DFT results

| compound | symmetry | method | frequency of the lowest Γ-point optical mode (negative values denote imaginary frequencies) [cm⁻¹] |
|---|---|---|---|
| Ga₄P₂AsSb | P3m1 | optB88-vdW | 48.36 |